Calculated properties

According to r2SCAN+rVV10 with HSE06 band edges, a substitutional P impurity at the Se site in Ga<sub>2</sub>TeSe<sub>4</sub> (space group I4/m) (at the allowed chemical potentials that minimize its formation energy) has a charge-state +1 formation energy (E<sub>F</sub> at the VB maximum) of 1.54 eV, a charge-state 0 formation energy (E<sub>F</sub> at the VB maximum) of 1.62 eV and a charge-state -1 formation energy (E<sub>F</sub> at the VB maximum) of 2.02 eV. According to r2SCAN with HSE06 band edges, a La antisite on the Mg site in La<sub>2</sub>MgNiO<sub>6</sub> (space group R-3) (at the allowed chemical potentials that minimize its formation energy) (remark: further charges may be stable) has a charge-state +1 formation energy (E<sub>F</sub> at the VB maximum) of 1.47 eV. According to r2SCAN+rVV10 with HSE06 band edges, a substitutional N impurity at the S site in Cd<sub>3</sub>TeS<sub>2</sub> (space group Fdd2) (Wyckoff site 8a, (x, y, z) = (0, 0, 0.64), atomic chemical potentials minimizing the defect formation energy) (remark: further charges may be stable) has a charge-state +2 formation energy (E<sub>F</sub> at the VB maximum) of 3.46 eV, a charge-state +1 formation energy (E<sub>F</sub> at the VB maximum) of 3.66 eV, a charge-state 0 formation energy (E<sub>F</sub> at the VB maximum) of 3.23 eV and a charge-state -1 formation energy (E<sub>F</sub> at the VB maximum) of 3.58 eV. At the r2SCAN+rVV10 with HSE06 band edges level, a substitutional Ti impurity at the Ta site in Ta<sub>2</sub>PdS<sub>6</sub> (space group C2/m) (at the allowed chemical potentials that minimize its formation energy) shows a charge-state 0 formation energy (E<sub>F</sub> at the VB maximum) of 0.66 eV and a charge-state -1 formation energy (E<sub>F</sub> at the VB maximum) of 0.67 eV. At the r2SCAN with HSE06 band edges level, Cr on Zr's site in SrZrO3 (space group Pnma) (in the growth that favours it most) shows a charge-state +2 formation energy (E<sub>F</sub> at the VB maximum) of -2.33 eV, a charge-state +1 formation energy (E<sub>F</sub> at the VB maximum) of -1.00 eV, a charge-state 0 formation energy (E<sub>F</sub> at the VB maximum) of 0.67 eV and a charge-state -1 formation energy (E<sub>F</sub> at the VB maximum) of 2.88 eV. At the r2SCAN+rVV10 with HSE06 band edges level, a substitutional O impurity at the As site in SrMg<sub>2</sub>As<sub>2</sub> (space group P-3m1) (at the allowed chemical potentials that minimize its formation energy) shows a charge-state +1 formation energy (E<sub>F</sub> at the VB maximum) of 0.89 eV, a charge-state 0 formation energy (E<sub>F</sub> at the VB maximum) of 2.38 eV and a charge-state -1 formation energy (E<sub>F</sub> at the VB maximum) of 4.54 eV. According to r2SCAN+rVV10 with HSE06 band edges, a Sb antisite on the La site in La<sub>3</sub>SbS<sub>6</sub> (space group Cmc2<sub>1</sub>) (Wyckoff site 8b, x = 0.19, y = 0.4, z = 0.08, growth conditions minimizing the defect formation energy) (remark: further charges may be stable) has a charge-state +1 formation energy (E<sub>F</sub> at the VB maximum) of 0.13 eV and a charge-state 0 formation energy (E<sub>F</sub> at the VB maximum) of 0.42 eV. According to r2SCAN with HSE06 band edges, the Si vacancy in Li<sub>5</sub>La<sub>5</sub>Si<sub>4</sub>N<sub>12</sub> (space group P-4b2) (at the allowed chemical potentials that minimize its formation energy) has a charge-state +2 formation energy (E<sub>F</sub> at the VB maximum) of 1.58 eV, a charge-state +1 formation energy (E<sub>F</sub> at the VB maximum) of 3.24 eV, a charge-state -1 formation energy (E<sub>F</sub> at the VB maximum) of 7.43 eV, a charge-state -2 formation energy (E<sub>F</sub> at the VB maximum) of 9.61 eV, a charge-state -3 formation energy (E<sub>F</sub> at the VB maximum) of 11.83 eV and a charge-state -4 formation energy (E<sub>F</sub> at the VB maximum) of 14.01 eV.